[r²SCAN] CoPd3PtNi4 (Fmm2) (remark: another spin order may be lower): total spin moment = 6.66 μB per formula unit
[r2SCAN+rVV10] CsBr2F (Cmcm): total magnetic moment per formula unit = 0.00 μB
[RPBE] Ti3Ta2Co4Cu (P4mm) (remark: another spin order may be lower): total moment μ_tot = 4.13 μB per formula unit
[r²SCAN] InBr (Cmcm): magnetic moment = 0.00 μB/formula unit